Computed values

We ran r²SCAN+rVV10 on Ba5Cu2S6 [Pbam] and found that its energy above the convex hull is 106 meV per atom, its E_coh is 4.75 eV/atom and its density is 4.54 g/cc.
When AuKO [I4/mmm] is calculated with r²SCAN, the energy above the convex hull is 0.0 meV per atom, the E_coh is 3.33 eV/atom, the density is 6.44 g/cc and the ΔH_f (incl. SOC) is -0.953 eV/atom.
We ran r²SCAN on WTh3N6 [Cmc21] and found that its energy above the convex hull is 0.0 meV per atom, its E_coh is 7.13 eV/atom, its density is 9.90 g/cc and its ΔH_f (incl. SOC) is -1.666 eV/atom.
When URh2O6 [P42/mnm] is calculated with r²SCAN, the energy above the convex hull is 0.0 meV per atom, the E_coh is 5.70 eV/atom, the density is 8.43 g/cc and the ΔH_f (incl. SOC) is -2.019 eV/atom.
When Sn2PtRuTa2 [I-42d] is calculated with r²SCAN, the energy above the convex hull is 0.0 meV per atom, the E_coh is 6.21 eV/atom, the density is 12.48 g/cc and the ΔH_f (incl. SOC) is -0.473 eV/atom.
When TiFeBi2O6 [C2/c] is calculated with r²SCAN+U, the energy above the convex hull is 45 meV per atom, the density is 8.11 g/cc and the ΔH_f (incl. SOC) is -1.874 eV/atom.
When InPb2Br5 [P21/c] is calculated with r²SCAN+rVV10, the energy above the convex hull is 0.0 meV per atom, the E_coh is 3.02 eV/atom, the density is 6.22 g/cc and the ΔH_f (incl. SOC) is -0.909 eV/atom.
We ran r²SCAN+U on Ba3Pu2O7 [C2/m] and found that its energy above the convex hull is 25 meV per atom and its density is 7.73 g/cc.